Within r2SCAN meta-GGA, the (101) surface of TbIrGa in Pnma (remark: on (101), nearest to Ir and Tb) is found to have an energy of dissociatively adsorbed CH4 with adjacent fragments, using the r²SCAN functional of -0.20 eV.